DFT results

Within r²SCAN, Sr8CoMn2N8 (C2/m) is found to have a PDOS(EF) of strontium 4d orbitals per eV per atom of Sr of 0.048, a PDOS(EF) of cobalt 3d orbitals per eV per atom of Co of 0.14, a PDOS(EF) of manganese 3d orbitals per eV per atom of Mn of 0.88 and a PDOS(EF) of nitrogen 2p orbitals per eV per atom of N of 0.22.
Within r²SCAN, La2Pd4Sn3Ge (P-4m2) is found to have a PDOS(EF) of germanium 4p orbitals per eV per atom of Ge of 0.33.
Ca2La3Ge3 (P63/mcm) was studied in r²SCAN, where its PDOS(EF) of calcium 3d orbitals per eV per atom of Ca equals 0.050, its PDOS(EF) of lanthanum 5d orbitals per eV per atom of La equals 0.14, its PDOS(EF) of lanthanum 4f orbitals per eV per atom of La equals 0.018, its PDOS(EF) of germanium 4s orbitals per eV per atom of Ge equals 0.001 and its PDOS(EF) of germanium 4p orbitals per eV per atom of Ge equals 0.079.
Ba2Al2Bi3 (C2/m) was studied in r2SCAN+rVV10, where its PDOS(EF) of barium 5d orbitals per eV per atom of Ba equals 0.15, its PDOS(EF) of aluminum 3p orbitals per eV per atom of Al equals 0.12, its PDOS(EF) of bismuth 6s orbitals per eV per atom of Bi equals 0.018 and its PDOS(EF) of bismuth 6p orbitals per eV per atom of Bi equals 0.17.
Sc4As2SeS (P2/m) was studied in r²SCAN, where its PDOS(EF) of scandium 3d orbitals per eV per atom of Sc equals 0.69, its PDOS(EF) of arsenic 4s orbitals per eV per atom of As equals 0.004, its PDOS(EF) of arsenic 4p orbitals per eV per atom of As equals 0.067, its PDOS(EF) of selenium 4p orbitals per eV per atom of Se equals 0.070 and its PDOS(EF) of sulfur 3p orbitals per eV per atom of S equals 0.060.
Mg8PtSi2 (C2/m) was studied in r²SCAN, where its PDOS(EF) of platinum 5d orbitals per eV per atom of Pt equals 0.12 and its PDOS(EF) of silicon 3p orbitals per eV per atom of Si equals 0.17.
Within r2SCAN+rVV10, Na3Sn4Cl12 (Im-3) is found to have a PDOS(EF) of tin 5s orbitals per eV per atom of Sn of 0.30, a PDOS(EF) of tin 5p orbitals per eV per atom of Sn of 0.038 and a PDOS(EF) of chlorine 3p orbitals per eV per atom of Cl of 0.14.
NiRuIr4 (Pmmm) was studied in r²SCAN, where its PDOS(EF) of nickel 3d orbitals per eV per atom of Ni equals 1.07, its PDOS(EF) of ruthenium 4d orbitals per eV per atom of Ru equals 0.97 and its PDOS(EF) of iridium 5d orbitals per eV per atom of Ir equals 0.89.
La3Se4 (I-43d) was studied in r2SCAN+rVV10, where its PDOS(EF) of lanthanum 5d orbitals per eV per atom of La equals 1.44, its PDOS(EF) of lanthanum 4f orbitals per eV per atom of La equals 0.46 and its PDOS(EF) of selenium 4p orbitals per eV per atom of Se equals 0.11.
Ca2Pd4GaSn3 (P-4m2) was studied in r²SCAN, where its PDOS(EF) of calcium 3d orbitals per eV per atom of Ca equals 0.45, its PDOS(EF) of palladium 4d orbitals per eV per atom of Pd equals 0.27, its PDOS(EF) of gallium 4s orbitals per eV per atom of Ga equals 0.058, its PDOS(EF) of gallium 4p orbitals per eV per atom of Ga equals 0.58, its PDOS(EF) of tin 5s orbitals per eV per atom of Sn equals 0.046 and its PDOS(EF) of tin 5p orbitals per eV per atom of Sn equals 0.62.
Within r²SCAN, Pd2ZnIn (Fm-3m) is found to have a PDOS(EF) of palladium 4d orbitals per eV per atom of Pd of 0.23, a PDOS(EF) of zinc 3d orbitals per eV per atom of Zn of 0.007, a PDOS(EF) of indium 5s orbitals per eV per atom of In of 0.074 and a PDOS(EF) of indium 5p orbitals per eV per atom of In of 0.49.
Within r²SCAN, Zr4GaGe7 (I-4m2) is found to have a PDOS(EF) of zirconium 4d orbitals per eV per atom of Zr of 0.40, a PDOS(EF) of gallium 4s orbitals per eV per atom of Ga of 0.011, a PDOS(EF) of gallium 4p orbitals per eV per atom of Ga of 0.15, a PDOS(EF) of germanium 4s orbitals per eV per atom of Ge of 0.018 and a PDOS(EF) of germanium 4p orbitals per eV per atom of Ge of 0.12.
Zr2Pd3 (Cmcm) was studied in r²SCAN, where its PDOS(EF) of zirconium 4d orbitals per eV per atom of Zr equals 0.82 and its PDOS(EF) of palladium 4d orbitals per eV per atom of Pd equals 0.16.
Within r²SCAN, HfRhPdCu (Pmmm) is found to have a PDOS(EF) of hafnium 5d orbitals per eV per atom of Hf of 0.29, a PDOS(EF) of rhodium 4d orbitals per eV per atom of Rh of 0.053, a PDOS(EF) of palladium 4d orbitals per eV per atom of Pd of 0.035 and a PDOS(EF) of copper 3d orbitals per eV per atom of Cu of 0.056.
Ca2MgIr2 (Immm) was studied in r²SCAN, where its PDOS(EF) of calcium 3d orbitals per eV per atom of Ca equals 0.18 and its PDOS(EF) of iridium 5d orbitals per eV per atom of Ir equals 0.70.
WMnRhIr (Pmmm) was studied in r²SCAN, where its PDOS(EF) of tungsten 5d orbitals per eV per atom of W equals 0.66, its PDOS(EF) of manganese 3d orbitals per eV per atom of Mn equals 0.98, its PDOS(EF) of rhodium 4d orbitals per eV per atom of Rh equals 0.78 and its PDOS(EF) of iridium 5d orbitals per eV per atom of Ir equals 0.67.
Ni3MnSe8 (R-3m) was studied in r2SCAN+rVV10, where its PDOS(EF) of nickel 3d orbitals per eV per atom of Ni equals 0.39, its PDOS(EF) of manganese 3d orbitals per eV per atom of Mn equals 0.15 and its PDOS(EF) of selenium 4p orbitals per eV per atom of Se equals 0.35.
Within r2SCAN+rVV10, Mn4CrTe8 (C2/m) is found to have a PDOS(EF) of manganese 3d orbitals per eV per atom of Mn of 0.16, a PDOS(EF) of chromium 3d orbitals per eV per atom of Cr of 0.29, a PDOS(EF) of tellurium 5s orbitals per eV per atom of Te of 0.011 and a PDOS(EF) of tellurium 5p orbitals per eV per atom of Te of 0.40.
Within r2SCAN+U+rVV10, CsAg2MnCl6 (P-1) is found to have a PDOS(EF) of silver 4d orbitals per eV per atom of Ag of 0.81, a PDOS(EF) of manganese 3d orbitals per eV per atom of Mn of 0.033 and a PDOS(EF) of chlorine 3p orbitals per eV per atom of Cl of 0.35.
Nb4Au (Fmmm) was studied in r²SCAN, where its PDOS(EF) of niobium 4d orbitals per eV per atom of Nb equals 0.88 and its PDOS(EF) of gold 5d orbitals per eV per atom of Au equals 0.15.
Within r²SCAN, TiCu4Sn (F-43m) is found to have a PDOS(EF) of titanium 3d orbitals per eV per atom of Ti of 1.57, a PDOS(EF) of copper 3d orbitals per eV per atom of Cu of 0.068, a PDOS(EF) of tin 5s orbitals per eV per atom of Sn of 0.024 and a PDOS(EF) of tin 5p orbitals per eV per atom of Sn of 0.16.
NiPtIn4 (P4/mmm) was studied in r²SCAN, where its PDOS(EF) of nickel 3d orbitals per eV per atom of Ni equals 0.44, its PDOS(EF) of platinum 5d orbitals per eV per atom of Pt equals 0.21, its PDOS(EF) of indium 5s orbitals per eV per atom of In equals 0.060 and its PDOS(EF) of indium 5p orbitals per eV per atom of In equals 0.33.
BaPdBi2 (Cmcm) was studied in r2SCAN+rVV10, where its PDOS(EF) of barium 5d orbitals per eV per atom of Ba equals 0.26, its PDOS(EF) of palladium 4d orbitals per eV per atom of Pd equals 0.19, its PDOS(EF) of bismuth 6s orbitals per eV per atom of Bi equals 0.025 and its PDOS(EF) of bismuth 6p orbitals per eV per atom of Bi equals 0.36.
Nb2RhIr3 (Cmmm) was studied in r²SCAN, where its PDOS(EF) of niobium 4d orbitals per eV per atom of Nb equals 0.66, its PDOS(EF) of rhodium 4d orbitals per eV per atom of Rh equals 0.36 and its PDOS(EF) of iridium 5d orbitals per eV per atom of Ir equals 0.37.
Within r²SCAN, Ag3Zn8Ga2 (R-3m) is found to have a PDOS(EF) of silver 4d orbitals per eV per atom of Ag of 0.042, a PDOS(EF) of zinc 3d orbitals per eV per atom of Zn of 0.008, a PDOS(EF) of gallium 4s orbitals per eV per atom of Ga of 0.096 and a PDOS(EF) of gallium 4p orbitals per eV per atom of Ga of 0.51.
Within r²SCAN, Ba3Sn4Bi (I4/mcm) is found to have a PDOS(EF) of barium 5d orbitals per eV per atom of Ba of 0.34, a PDOS(EF) of tin 5s orbitals per eV per atom of Sn of 0.050, a PDOS(EF) of tin 5p orbitals per eV per atom of Sn of 0.43, a PDOS(EF) of bismuth 6s orbitals per eV per atom of Bi of 0.004 and a PDOS(EF) of bismuth 6p orbitals per eV per atom of Bi of 1.51.
Within r2SCAN+rVV10, K3La2PaSe6 (C2/m) is found to have a PDOS(EF) of lanthanum 5d orbitals per eV per atom of La of 0.79, a PDOS(EF) of lanthanum 4f orbitals per eV per atom of La of 0.084, a PDOS(EF) of protactinium 6d orbitals per eV per atom of Pa of 0.52, a PDOS(EF) of protactinium 5f orbitals per eV per atom of Pa of 2.71 and a PDOS(EF) of selenium 4p orbitals per eV per atom of Se of 0.058.
CuInGa (Pmmm) was studied in r²SCAN, where its PDOS(EF) of copper 3d orbitals per eV per atom of Cu equals 0.080, its PDOS(EF) of indium 5s orbitals per eV per atom of In equals 0.056, its PDOS(EF) of indium 5p orbitals per eV per atom of In equals 0.29, its PDOS(EF) of gallium 4s orbitals per eV per atom of Ga equals 0.080 and its PDOS(EF) of gallium 4p orbitals per eV per atom of Ga equals 0.24.
Within r²SCAN, Ca2CuZn7 (P-4m2) is found to have a PDOS(EF) of calcium 3d orbitals per eV per atom of Ca of 0.71, a PDOS(EF) of copper 3d orbitals per eV per atom of Cu of 0.088 and a PDOS(EF) of zinc 3d orbitals per eV per atom of Zn of 0.008.
Within r²SCAN, ScCu2Ge2 (P4/nmm) is found to have a PDOS(EF) of scandium 3d orbitals per eV per atom of Sc of 0.55, a PDOS(EF) of copper 3d orbitals per eV per atom of Cu of 0.11, a PDOS(EF) of germanium 4s orbitals per eV per atom of Ge of 0.050 and a PDOS(EF) of germanium 4p orbitals per eV per atom of Ge of 0.27.
Ag3FePd3O8 (C2/m) was studied in r2SCAN+U, where its PDOS(EF) of silver 4d orbitals per eV per atom of Ag equals 0.035, its PDOS(EF) of iron 3d orbitals per eV per atom of Fe equals 0.28, its PDOS(EF) of palladium 4d orbitals per eV per atom of Pd equals 0.49 and its PDOS(EF) of oxygen 2p orbitals per eV per atom of O equals 0.16.
LaRhAsF (P4/nmm) was studied in r²SCAN, where its PDOS(EF) of lanthanum 5d orbitals per eV per atom of La equals 0.35, its PDOS(EF) of lanthanum 4f orbitals per eV per atom of La equals 0.092, its PDOS(EF) of rhodium 4d orbitals per eV per atom of Rh equals 0.40, its PDOS(EF) of arsenic 4s orbitals per eV per atom of As equals 0.004, its PDOS(EF) of arsenic 4p orbitals per eV per atom of As equals 0.23 and its PDOS(EF) of fluorine 2p orbitals per eV per atom of F equals 0.014.